Computed values

Q: What does DFT-r2SCAN give for CrB-type HfAl?
A: The vibrational entropy (50 K) is 6.4 J/(mol K), the vibrational entropy (100 K) is 20.4 J/(mol K), the vibrational entropy (200 K) is 44.6 J/(mol K), the vibrational entropy (298 K) is 61.8 J/(mol K), the vibrational entropy (600 K) is 95.0 J/(mol K) and the vibrational entropy (1000 K) is 120.0 J/(mol K).

Task: estimate the DFT-r2SCAN result for elpasolite dipotassium sodium hexafluoroaluminate (K2NaAlF6).
Answer: vibrational entropy (50 K) 20 J/(mol K), vibrational entropy (100 K) 74 J/(mol K), vibrational entropy (200 K) 176 J/(mol K), vibrational entropy (298 K) 254 J/(mol K), vibrational entropy (600 K) 413 J/(mol K) and vibrational entropy (1000 K) 537 J/(mol K)

Q: What does r2SCAN+rVV10 give for AgMg2AlSe4 (space group I-42m)?
A: The vibrational entropy (50 K) is 44.8 J/(mol K), the vibrational entropy (100 K) is 108.8 J/(mol K), the vibrational entropy (200 K) is 208.8 J/(mol K), the vibrational entropy (298 K) is 279.2 J/(mol K), the vibrational entropy (600 K) is 412.8 J/(mol K) and the vibrational entropy (1000 K) is 513.6 J/(mol K).

Task: estimate the DFT-r2SCAN result for SrSi2O5 (space group Cmce).
Answer: vibrational entropy (50 K) 4.8 J/(mol K), vibrational entropy (100 K) 22.4 J/(mol K), vibrational entropy (200 K) 66.4 J/(mol K), vibrational entropy (298 K) 111.2 J/(mol K), vibrational entropy (600 K) 219.2 J/(mol K) and vibrational entropy (1000 K) 312.0 J/(mol K)

Q: What does DFT-r2SCAN give for SnGe3O8 (space group Immm)?
A: The vibrational entropy (50 K) is 6 J/(mol K), the vibrational entropy (100 K) is 31 J/(mol K), the vibrational entropy (200 K) is 106 J/(mol K), the vibrational entropy (298 K) is 179 J/(mol K), the vibrational entropy (600 K) is 349 J/(mol K) and the vibrational entropy (1000 K) is 492 J/(mol K).

Task: estimate the DFT-r2SCAN result for Sr2Cu2ZrS5 (space group C2/m).
Answer: vibrational entropy (50 K) 37 J/(mol K), vibrational entropy (100 K) 114 J/(mol K), vibrational entropy (200 K) 242 J/(mol K), vibrational entropy (298 K) 331 J/(mol K), vibrational entropy (600 K) 498 J/(mol K) and vibrational entropy (1000 K) 624 J/(mol K)

Task: estimate the DFT-r2SCAN result for Fe3Al2B2 (space group Cmmm).
Answer: vibrational entropy (50 K) 2.8 J/(mol K), vibrational entropy (100 K) 21.0 J/(mol K), vibrational entropy (200 K) 74.9 J/(mol K), vibrational entropy (298 K) 123.2 J/(mol K), vibrational entropy (600 K) 228.2 J/(mol K) and vibrational entropy (1000 K) 312.9 J/(mol K)

Task: estimate the r2SCAN+rVV10 result for Cs2Li2ThTe4 (space group C2/m).
Answer: vibrational entropy (50 K) 86.4 J/(mol K), vibrational entropy (100 K) 186.3 J/(mol K), vibrational entropy (200 K) 316.8 J/(mol K), vibrational entropy (298 K) 400.5 J/(mol K), vibrational entropy (600 K) 553.5 J/(mol K) and vibrational entropy (1000 K) 666.9 J/(mol K)

Task: estimate the DFT-r2SCAN result for BaCa(CO3)2 (space group P21/m).
Answer: vibrational entropy (50 K) 19 J/(mol K), vibrational entropy (100 K) 63 J/(mol K), vibrational entropy (200 K) 142 J/(mol K), vibrational entropy (298 K) 202 J/(mol K), vibrational entropy (600 K) 331 J/(mol K) and vibrational entropy (1000 K) 444 J/(mol K)

Task: estimate the r2SCAN+rVV10 result for InS (space group P63/mmc).
Answer: vibrational entropy (50 K) 10.6 J/(mol K), vibrational entropy (100 K) 26.2 J/(mol K), vibrational entropy (200 K) 51.2 J/(mol K), vibrational entropy (298 K) 68.8 J/(mol K), vibrational entropy (600 K) 102.2 J/(mol K) and vibrational entropy (1000 K) 127.4 J/(mol K)
In experiments on InS (Pnnm), the standard entropy is 67 J/(mol K) (298.15 K).

Q: What does DFT-r2SCAN give for Sc2Co3Si (space group P6_3/mmc)?
A: The vibrational entropy (50 K) is 7.2 J/(mol K), the vibrational entropy (100 K) is 39.0 J/(mol K), the vibrational entropy (200 K) is 109.2 J/(mol K), the vibrational entropy (298 K) is 161.4 J/(mol K), the vibrational entropy (600 K) is 261.0 J/(mol K) and the vibrational entropy (1000 K) is 336.0 J/(mol K).

Q: What does DFT-r2SCAN give for Sr2GeO4 (strontium orthogermanate) (space group Fddd)?
A: The vibrational entropy (50 K) is 14.0 J/(mol K), the vibrational entropy (100 K) is 47.6 J/(mol K), the vibrational entropy (200 K) is 112.7 J/(mol K), the vibrational entropy (298 K) is 163.8 J/(mol K), the vibrational entropy (600 K) is 270.9 J/(mol K) and the vibrational entropy (1000 K) is 356.3 J/(mol K).